[HSE] a-AlMgO (atomic ratio Al:Mg:O = 28.6:14.3:57.1), H at an interstitial site, site-averaged (remark: this method failed its lab check; a learned potential made the glass): transition level above valence band (+1/0) = 5.13 eV, transition level below conduction band (+1/0) = 0.04 eV, transition level above valence band (0/-1) = 2.47 eV, transition level below conduction band (0/-1) = 2.70 eV, transition level above valence band (+1/-1) = 3.80 eV, transition level below conduction band (+1/-1) = 1.37 eV
[DD-RSH-CAM] Ba2Y2O5 [C2/m, no. 12], Ba antisite on the Y site (remark: further charges may be stable): transition level above valence band (0/-1) = 2.13 eV, transition level below conduction band (0/-1) = 3.58 eV
[DD-RSH-CAM] BaY2Te4 [Pnma], K on Ba's site: transition level above valence band (0/-1) = 0.03 eV, transition level below conduction band (0/-1) = 1.56 eV
[r²SCAN] zinc-blende gallium(III) arsenide [F-43m, no. 216], As-Te pair (As_Ga–Te_As): transition level above valence band (+1/0) = 1.04 eV
[r2SCAN with HSE06 band edges] Ca2Ge3O8 [C2/m], Al on Ge's site, site 4h at 0 0.26 0.5 (remark: further charges may be stable): transition level above valence band (0/-1) = 1.62 eV, transition level below conduction band (0/-1) = 3.44 eV
[DD-RSH-CAM] CuAlTeSe [Cc, no. 9], vacancy on the Te sublattice (remark: further charges may be stable): transition level above valence band (+2/0) = 0.59 eV, transition level below conduction band (+2/0) = 2.13 eV, transition level above valence band (0/-2) = 2.30 eV, transition level below conduction band (0/-2) = 0.42 eV
[r2SCAN with HSE06 band edges] Ca2Mg2GeSi [P4mm, no. 99], H at an interstitial site: transition level above valence band (0/-1) = 0.01 eV, transition level below conduction band (0/-1) = 0.48 eV
[r2SCAN+rVV10 with HSE06 band edges] BiInS3 [P21/m, no. 11], S antisite on the Bi site: transition level above valence band (0/-1) = 0.95 eV, transition level below conduction band (0/-1) = 1.02 eV
[r²SCAN] beta-gallia [C2/m, no. 12], Li-S pair (Li_Ga–S_O): transition level above valence band (+2/0) = 1.48 eV, transition level above valence band (0/-2) = 1.63 eV
[HSE] ordered Cd0.25Zn0.75S [P-43m, no. 215], H at an interstitial site: transition level above valence band (+1/-1) = 2.25 eV, transition level below conduction band (+1/-1) = 0.69 eV
[r2SCAN with HSE06 band edges] Ba3HfF10 [Cmcm], interstitial Hf: transition level above valence band (+4/+2) = 5.60 eV, transition level below conduction band (+4/+2) = 3.35 eV, transition level above valence band (+2/+1) = 6.65 eV, transition level below conduction band (+2/+1) = 2.30 eV
[r2SCAN with HSE06 band edges] Mg4CdS5 [I-4m2], S on Cd's site: transition level above valence band (+2/+1) = 0.35 eV, transition level below conduction band (+2/+1) = 3.38 eV, transition level above valence band (+1/0) = 1.09 eV, transition level below conduction band (+1/0) = 2.65 eV, transition level above valence band (0/-1) = 2.27 eV, transition level below conduction band (0/-1) = 1.46 eV
[HSE] chalcopyrite magnesium silicon arsenide [I-42d, no. 122], Al atom occupying a Mg lattice site (remark: further charges may be stable): transition level above valence band (+1/0) = 1.77 eV, transition level below conduction band (+1/0) = 0.04 eV
[HSE] Rb2AgAs3Se6 [P21/c, no. 14], vacancy on the Ag sublattice (remark: further charges may be stable): transition level above valence band (0/-1) = 0.51 eV, transition level below conduction band (0/-1) = 1.63 eV
[HSE] ZnAlSbTe [R3m, no. 160], H at an interstitial site: transition level above valence band (+1/-1) = 0.95 eV, transition level below conduction band (+1/-1) = 1.10 eV
[HSE] Cd2SnSiP4 [I-4, no. 82], vacancy on the P sublattice (remark: further charges may be stable): transition level above valence band (+3/+1) = 0.01 eV, transition level below conduction band (+3/+1) = 1.94 eV, transition level above valence band (+1/0) = 1.00 eV, transition level below conduction band (+1/0) = 0.95 eV, transition level above valence band (0/-1) = 1.27 eV, transition level below conduction band (0/-1) = 0.69 eV